Computed values

orthorhombic intermetallic HfZrCo2Zn [#44]; GGA-PBEsol; lowest Γ-point phonon frequency excluding acoustic modes (imaginary reported as negative): 136.0 cm^-1
hexagonal intermetallic Sc3Ni2RuGa3 [#189]; r²SCAN; ρ × λ (worst axis): 23.2 ×10⁻¹⁶ Ω m²
orthorhombic Cr6BC3 [#38]; r²SCAN; DOS(EF): 0.51 per eV per atom
tetragonal intermetallic NbV4Cr5 [#123]; r²SCAN (remark: metallic, and in good metals electrons carry most of the heat); bulk/shear modulus ratio: 2.31; longitudinal elastic wave velocity (vl): 5.64 km s⁻¹; sound velocity vT (shear mode): 2.95 km s⁻¹; mean sound speed: 3.31 km s⁻¹; Debye temperature (ΘD): 415 K; minimum lattice thermal conductivity: 1.1 W m⁻¹ K⁻¹